{"compound": "KRb3Pd2H4", "space_group": "Amm2", "system": "-0.8% uniaxial strain along [010]", "method": "r2SCAN", "lowest zone-center optical phonon frequency (negative if imaginary) [1/cm]": 38.68}
{"compound": "tetragonal Al1 Au1 Ni1", "space_group": "I4mm, no. 107", "method": "r2SCAN", "plasma frequency ωp [eV]": 6.82, "√⟨v_F²⟩ [×10⁵ m/s]": 8.22, "ρλ [×10⁻¹⁶ Ω m²]": 8.81, "ωp,min [eV]": 6.19, "maximum plasma frequency [eV]": 7.12, "figure of merit ρλ along the optimal transport axis [×10⁻¹⁶ Ω m²]": 8.14}
{"compound": "cubic CdSe(110)/trigonal SrMg2Bi2(0001) heterojunction", "method": "r2SCAN+rVV10 with HSE06 band edges", "VBO (CdSe relative to SrMg2Bi2) [eV]": -1.37, "CBO (CdSe relative to SrMg2Bi2) [eV]": -0.55}
{"compound": "TiIrCuAl", "space_group": "F-43m", "method": "PBEsol", "elastic constant C44 [GPa]": 108.3, "Poisson's ratio νH in the Hill approximation": 0.366}
{"compound": "monoclinic Ba6 Br1 I3 S2", "space_group": "C2/m, no. 12", "method": "r2SCAN+rVV10", "Br 4p electron count per atom (filled states)": 5.7, "DOS-weighted average of E − EF over occupied Br 4p states [eV]": -6.50}
{"compound": "VN", "space_group": "P63/mmc", "system": "double counting: fixed, bands: pbesol, kelvin: 600", "method": "PBEsol+DMFT at 600 K with a fixed double counting", "minimum of the magnetic-ion character at the VBM and at the CBM (DMFT, 0 if gapless or if the gap is set by a wide band) [%]": 0.00}
{"compound": "cubic AlP(100)/tetragonal SrMoO4(001) heterojunction", "method": "r2SCAN+rVV10 with HSE06 band edges", "VBO (AlP relative to SrMoO4) [eV]": 3.92, "CBO (AlP relative to SrMoO4) [eV]": 1.01}
{"compound": "trigonal F6 Ga1 In1 Ni1", "space_group": "P312, no. 149", "method": "HSE06", "computed direct band gap [eV]": 4.44}
{"compound": "CeScSe3", "space_group": "Cmcm", "method": "r2SCAN", "cohesive energy [eV atom⁻¹]": 5.23, "D_calc [g/cm3]": 5.62}
{"compound": "KxAg1−xNbO3 (x = 0.5)/NaSbO3 heterojunction on NdGaO3(001)", "method": "a dielectric-dependent hybrid + spin-orbit coupling", "remark": "this method failed a lab check: barrier for electrons", "CBO (NaSbO3 relative to K0.5Ag0.5NbO3) [eV]": -0.321}
{"compound": "orthorhombic H1 Lu1 Ni2 Si1", "space_group": "Cmcm, no. 63", "method": "r2SCAN", "electric field gradient Vzz at Lu [×10²¹ V/m²]": -12.3, "ηQ(Lu)": 0.73, "magnitude of the Lu quadrupole coupling constant [MHz]": 1041, "highest Lu NQR frequency [MHz]": 211, "electric field gradient Vzz at Ni [×10²¹ V/m²]": -1.10, "ηQ(Ni)": 0.64}
{"compound": "monoclinic F8 Mo2 O1", "space_group": "C2/m, no. 12", "method": "r2SCAN+U+rVV10", "electric field gradient Vzz at Mo [×10²¹ V/m²]": 11.9, "ηQ(Mo)": 0.21, "magnitude of the Mo quadrupole coupling constant [MHz]": 6.35, "highest Mo NQR frequency [MHz]": 1.89, "electric field gradient Vzz at O [×10²¹ V/m²]": 2.64, "ηQ(O)": 0.85}
{"compound": "monoclinic Ba2 Cu2 S3", "space_group": "C2/m, no. 12", "method": "HSE06", "net magnetization [Bohr magnetons per atom]": 0.00}
{"compound": "orthorhombic Cu2 Mn1 S4 Ti1", "space_group": "Fmm2, no. 42", "method": "SevenNet-0+D3(BJ) (machine-learned potential)", "GH [GPa]": 10.09, "E_Hill [GPa]": 28.73, "maximum phonon frequency at Γ (simulation cell) [1/cm]": 411.2, "Poisson's ratio νH in the Hill approximation": 0.423, "polycrystalline longitudinal sound velocity [km s⁻¹]": 4.331, "polycrystalline transverse sound velocity [km s⁻¹]": 1.579}
{"compound": "orthorhombic Hg3 S2 Se2 Zn1", "space_group": "Pmm2, no. 25", "system": "neutral Zn-site vacancy, 32-site supercell, all Δμ = 0 relative to the elemental phases", "method": "r2SCAN", "defect formation enthalpy ΔHf [eV]": 3.26}
{"compound": "orthorhombic H3 Li1 O5 S1", "space_group": "Pna2_1, no. 33", "system": "H-site vacancy, on the 4a site, fractional coordinates 0.01, 0.18, 0.48", "method": "HSE06", "remark": "further charges may be stable", "ε(1−/0) − Ev [eV]": 0.70, "Ec − ε(1−/0) [eV]": 6.99}
{"compound": "trigonal Mo1 Se4 W1", "space_group": "P-3m1, no. 164", "method": "r2SCAN + spin-orbit coupling", "remark": "The undoped crystal's own electrons and holes change the coefficient by 10 μV/K or more up to 10¹⁸ per cm³ at 900 K, and the second set's often at heavier doping and lower temperature too. Those values hang on the gap, and on giving electrons and holes the same relaxation time. r2SCAN usually makes a gap too narrow. HSE06 gives these bands a gap of 1.31 eV", "intrinsic carrier concentration at 600 K [per cm³]": 1.3e+16, "intrinsic carrier concentration at 900 K [per cm³]": 5.5e+17}
{"compound": "monoclinic Cs1 Mn3 O6", "space_group": "C2/m, no. 12", "method": "r2SCAN+U shifted to the HSE06 gap", "computed absorption edge offset above Eg [eV]": 0.10, "photon energy at which the direct absorption coefficient reaches 10 μm⁻¹ [eV]": 2.63, "linear absorption coefficient (direct transitions, 589 nm) [per μm]": 0.00, "ideal solar conversion efficiency of a 0.5 micron thick PV cell without phonon-assisted absorption [%]": 15.2}
{"compound": "orthorhombic Ir1 La1 O3", "space_group": "Pnma, no. 62", "method": "r2SCAN", "cohesive energy Ec including the spin-orbit interaction [eV atom⁻¹]": 6.00}
{"compound": "tetragonal Al1 Ga1 Ru2", "space_group": "P4/mmm, no. 123", "method": "r2SCAN", "absorption cross section per unit volume of a small sphere in water from 400 to 700 nm [μm²/μm³]": 24, "absorption cross section per unit volume of a small sphere in water from 700 to 1350 nm [μm²/μm³]": 3.9}
{"compound": "tetragonal Cu3 Ni1 Pd2", "space_group": "P4/mmm, no. 123", "method": "r2SCAN", "Ni 3d electron count per atom (filled states)": 8.9, "DOS-weighted average of E − EF over occupied Ni 3d states [eV]": -1.66, "Pd 4d electron count per atom (filled states)": 9.5, "DOS-weighted average of E − EF over occupied Pd 4d states [eV]": -2.61, "Cu 3d electron count per atom (filled states)": 9.8, "DOS-weighted average of E − EF over occupied Cu 3d states [eV]": -2.39}
{"compound": "titanite (calcium titanium silicate)", "space_group": "C2/c, no. 15", "system": "Si-site vacancy", "method": "r2SCAN with HSE06 band edges", "remark": "further charges may be stable", "ε(2+/4+) − Ev [eV]": 1.41, "Ec − ε(2+/4+) [eV]": 3.28, "ε(1+/2+) − Ev [eV]": 1.83, "Ec − ε(1+/2+) [eV]": 2.86, "ε(2−/1+) − Ev [eV]": 2.04, "Ec − ε(2−/1+) [eV]": 2.65}
{"compound": "monoclinic Ir1 Li1 Na2 O4", "space_group": "P2/m, no. 10", "system": "Ir-193 Mossbauer data", "method": "r2SCAN", "Ir IS vs. Ir metal [mm/s]": 0.05}
{"compound": "melt-quenched amorphous Al0.66Mg0.22Zr0.12O1.45", "method": "r2SCAN+rVV10", "remark": "a learned potential made the glass", "material density [g/cm3]": 3.44}
{"compound": "rhombohedral barium hexafluorosilicate (BaSiF6)", "space_group": "R-3m, no. 166", "system": "+2% strain applied along the [0001] axis", "method": "PET-MAD-S 1.6 (machine-learned potential)", "remark": "without LO-TO splitting", "highest phonon wavenumber at q = 0 (without LO–TO splitting) [1/cm]": 701}
{"compound": "NiAs-type barium oxide", "space_group": "P6_3/mmc, no. 194", "system": "substitutional S impurity at the O site", "method": "r2SCAN with HSE06 band edges", "Ec − ε(0/2+) [eV]": 3.06}
{"compound": "tetragonal Ba1 Ga1 P1 Zn2", "space_group": "I4mm, no. 107", "method": "r2SCAN", "reflectivity at 450 nm [%]": 49, "reflectivity at 550 nm [%]": 51, "reflectivity at 633 nm [%]": 47, "reflectivity at 650 nm [%]": 46}
{"compound": "hexagonal Al1 Mn1 S7 Y3", "space_group": "P6_3, no. 173", "method": "r2SCAN", "K0 [GPa]": 63}
{"compound": "TaW3Mo4Ru4Pt4", "space_group": "Immm", "method": "SevenNet-0 (machine-learned potential)", "K0 [GPa]": 289}
{"compound": "orthorhombic Ag1 H1 S1", "space_group": "Aem2, no. 39", "method": "HSE06+D3(BJ)", "remark": "doubtful: it relaxed to a cell whose proportions differ from the given one's by over 8%", "lowest zone-center optical phonon frequency (negative if imaginary) [1/cm]": 40.13}
{"compound": "cubic tellurium hexafluoride (TeF6)", "space_group": "Im-3m, no. 229", "system": "under 6 GPa pressure", "method": "RS-DDH", "computed minimum direct band gap [eV]": 10.72}
{"compound": "tetragonal Au1 Ge3 La2 Zn4", "space_group": "P-4m2, no. 115", "method": "r2SCAN", "La 5d electron count per atom (filled states)": 2.4, "DOS-weighted average of E − EF over occupied La 5d states [eV]": -2.77, "La 4f electron count per atom (filled states)": 0.2, "DOS-weighted average of E − EF over occupied La 4f states [eV]": -1.87, "Au 5d electron count per atom (filled states)": 9.6, "DOS-weighted average of E − EF over occupied Au 5d states [eV]": -4.97}